{"formula": "Na2PbNiO4", "sg": "C2/c, monoclinic", "case": "temperature: 300", "xc": "Boltzmann equation in r²SCAN+U", "remark": "without scattering by spins", "mean lattice thermal conductivity in r2SCAN+U at 300 K [W/(m K)]": 3.81, "lattice thermal conductivity in its worst direction at 300 K by the Boltzmann equation in r2SCAN+U [W/(m K)]": 3.65, "ratio of the best direction's lattice thermal conductivity to the worst's at 300 K by the Boltzmann equation in r2SCAN+U": 1.12}
{"formula": "Cd2NiMnO4", "sg": "P2/c", "case": "temperature: 300", "xc": "Boltzmann equation in r²SCAN+U", "remark": "without scattering by spins", "mean lattice thermal conductivity in r2SCAN+U at 300 K [W/(m K)]": 6.57, "lattice thermal conductivity in its worst direction at 300 K by the Boltzmann equation in r2SCAN+U [W/(m K)]": 6.25, "ratio of the best direction's lattice thermal conductivity to the worst's at 300 K by the Boltzmann equation in r2SCAN+U": 1.11}